NaFe(SO4)F·2H2O [P2_1/m] / r2SCAN+U / mean Fe spin moment together with the spin it induces in its surroundings 4 μ_B
Ag2NiSnF8 [P2/m] / r2SCAN+U / mean Ni spin moment together with the spin it induces in its surroundings 2 μ_B